Simulation summary

Within r²SCAN+U, O₁₂Pb₂SrW₂Zn₃ in I4₁/acd is found to have a unit-cell volume of 2131 Å³ and a number of atoms in the cell of 160.
Within PBEsol, Ta2WRu in P4/mmm is found to have a volume of the conventional unit cell (4 atoms) of 64.02 Å³.